Computed values

r2SCAN predicts that MgAlO(BO3) in Ccc2 has a unit cell volume (Z = 8) of 620.5 Å³.
AM05 predicts that K₂AuFeH₆ in P4/mmm has a unit cell volume (10 atoms) of 119.7 Å³.
rVV10 predicts that S in C2/m has a cell volume of 383.8 Å³ and a number of atoms in the cell of 16.
LDA gives Ga3AlSb4 in Pc a unit cell volume of 448.7 Å³ and a number of atoms in the cell of 16.